Computed values

## trigonal K3Fe2Cl9 (space group No. 164)
HSE results
computed bandgap energy: 3.0 eV

## orthorhombic Al2SnO5 (space group No. 58)
r²SCAN results
heat of formation: -2.6 eV per atom

## orthorhombic CdGaON (space group No. 29)
r²SCAN + spin-orbit coupling results
remark: The undoped crystal's own electrons and holes change the coefficient by 10 μV/K or more up to 10¹⁸ per cm³ at 900 K, and the second set's often at heavier doping and lower temperature too. Those values hang on the gap, and on giving electrons and holes the same relaxation time. r2SCAN usually makes a gap too narrow. HSE06 gives these bands a gap of 1.64 eV
intrinsic Seebeck coefficient at 600 K: -566 uV/K
intrinsic Seebeck coefficient at 900 K: -378 uV/K

## ThTa4S8 (space group P63/mmc), elements: metals
r²SCAN results
ΔE for the lowest-energy site swap of two unlike atoms: 4.38 eV